Formula  Space group  lab value  Functional  Entropy of lattice vibrations at 50 K [J/(mol K)]  Entropy of lattice vibrations at 100 K [J/(mol K)]  Entropy of lattice vibrations at 200 K [J/(mol K)]  Entropy of lattice vibrations at 298 K [J/(mol K)]  Entropy of lattice vibrations at 600 K [J/(mol K)]  Entropy of lattice vibrations at 1000 K [J/(mol K)]
Nd2Tc2O7  Fd-3m  -  DFT-r2SCAN  16  57  147  226  393  527
Sr2NbVO6  I4/m  -  r2SCAN+U  14  55  142  214  367  489
dysprosium nickel boride (DyNiB4)  I4/mmm  -  DFT-r2SCAN  5.4  21.6  58.2  91.8  172.8  243.0
Ag2CdSnS4  Pm  Ag2CdSnS4 (phase not stated): standard entropy = 294.4 J/(mol K) (298 K)  r2SCAN+rVV10  73.6  144.0  248.0  319.2  453.6  554.4
Ba2AgB2O6  C2/m  -  DFT-r2SCAN  26  81  175  246  400  529
KP4N7  Pnma  -  DFT-r2SCAN  7  32  92  151  298  432
L21 MnRu2Si  -  -  DFT-r2SCAN  3.6  22.4  66.4  100.0  166.0  216.0
manganese distannide (MnSn2)  I4/mcm  standard entropy = 130.9 J/(mol K) (tetragonal, 298 K)  DFT-r2SCAN  19.5  52.5  97.8  126.3  177.6  215.7
rubidium chromium vanadium oxide (RbCrV2O7)  P2/c  -  r2SCAN+U  16  54  136  208  367  499
calcium bismuth oxide (CaBiO3)  R3  -  DFT-r2SCAN  10.0  32.5  80.0  118.5  197.0  259.0
copper monoxide (CuO)  P4_2/mmc  CuO (C2/c): standard entropy = 42.63 J/(mol K)  DFT-r2SCAN  2.6  10.2  26.6  40.8  71.4  95.8
Pr2BC  C2/m  -  r2SCAN+rVV10  14.0  38.4  78.0  107.6  168.0  216.4
orthorhombic TiSm2O5  -  -  DFT-r2SCAN  10.4  40.0  105.6  162.4  283.2  380.8
barium calcium selenide (BaCa3Se4)  P6_3/mmc  -  r2SCAN+rVV10  32.0  106.4  221.6  296.0  432.8  533.6
NiAs-type titanium monoantimonide (TiSb)  -  -  DFT-r2SCAN  7.0  22.8  49.6  67.8  101.6  126.8
nickel iron rhodium oxide (Ni2FeRhO6)  R3  -  r2SCAN+U  5  30  102  170  320  442
gadolinium titanium oxide (Gd2TiO5)  Pnma  -  DFT-r2SCAN  16.0  48.8  116.8  174.4  296.8  394.4
KFe3Se2O14H6  R-3m  -  r2SCAN+U  29  107  276  424  759  1043
strontium calcium vanadium oxide (SrCa2V2O8)  R-3  -  DFT-r2SCAN  23  77  188  278  469  627
magnesium orthostannate (Mg2SnO4)  P4_122  -  DFT-r2SCAN  3.5  18.9  64.4  109.2  212.8  297.5
BaAg2MnS4  I222  -  DFT-r2SCAN  56.8  132.0  240.8  313.6  448.8  549.6
BaAu2SiSe3S  P1  -  r2SCAN+rVV10  69.6  147.2  254.4  325.6  460.0  560.8
MgCaBaSbP  Cmc2_1  -  r2SCAN+rVV10  22.5  65.0  133.0  178.5  263.0  326.0
manganese vanadium oxide (Mn3VO8)  Cmc2_1  -  r2SCAN+U  5  25  91  163  335  479